r²SCAN run on Sr2Rh4GaSn3 (P-4m2, no. 115) finished: EFG tensor eigenvalue V_zz for Sr = 0.93 ×10²¹ V/m², Sr quadrupolar asymmetry parameter η_Q = 0.44, Sr quadrupolar coupling magnitude = 6.89 MHz, highest nuclear quadrupole resonance frequency of strontium = 1.13 MHz, EFG tensor eigenvalue V_zz for Ga = -0.37 ×10²¹ V/m², Ga quadrupolar asymmetry parameter η_Q = 0.00
r²SCAN run on Mg5Se4S (Immm), at 300 K finished: phononic part of the thermal conductivity for heat flow along the crystallographic a axis = 6.4 W m⁻¹ K⁻¹, lattice contribution to the b-axis thermal conductivity = 5.6 W m⁻¹ K⁻¹, lattice thermal conductivity along the c axis = 5.1 W m⁻¹ K⁻¹
r²SCAN+rVV10 with HSE06 band edges run on P-3m1 HfS2(0001) on P42/mmc PtS(110), fit 2 finished: valence band offset (HfS2 relative to PtS) = -1.32 eV, conduction band offset (HfS2 relative to PtS) = -1.04 eV
r²SCAN+rVV10 run on BaAs3 (C2/m, no. 12), scandium dissolved at low concentration (remark: it replaces Ba; with a chemical potential of -3.07 eV for the replaced atom) finished: enthalpy of dissolution of the solute from its elemental form = -1.09 eV
r²SCAN run on double perovskite Sr2HoRuO6, absolute temperature 300 K finished: intragrain lattice thermal conductivity along a for a grain size of 100 nm = 2.4 W m⁻¹ K⁻¹, b-axis κ_ph within one 100 nm crystallite = 2.4 W m⁻¹ K⁻¹, intragrain lattice thermal conductivity along c for a grain size of 100 nm = 2.5 W m⁻¹ K⁻¹
r²SCAN run on ZnAlON (Pmc21, no. 26) finished: ε_∞ (r2SCAN) = 4.17
r²SCAN+rVV10 run on C10H11BrN3O3Re (P-1) finished: average net Bader charge per Re atom = 1.55 e, average net Bader charge per C atom = 0.46 e, average net Bader charge per O atom = -1.22 e, average net Bader charge per N atom = -1.03 e, average net Bader charge per H atom = 0.11 e, average net Bader charge per Br atom = -0.61 e
r²SCAN+rVV10 run on Zn4Te3Se (P-43m, no. 215), (100)-oriented surface, outermost layer half a layer of Zn, subsurface TeSe, from the bulk band edges finished: E_vac − E_VBM = 5.3 eV
HSE run on Tl2Ag2US4 (C2/m, no. 12) finished: theoretical minimum direct band gap = 2.08 eV
r²SCAN run on DyGa3 (Pm-3m) (remark: 4f moments left out) finished: net magnetization = 0.0 μ_B/atom
r²SCAN run on HfZrPdCu (Amm2, no. 38) finished: volume = 18 A^3/atom
GGA-PBEsol run on In5GaP5As (P3m1), +2% biaxial strain in the (11-20) plane (remark: without LO-TO splitting) finished: highest-frequency Γ mode without LO–TO splitting = 337 cm^-1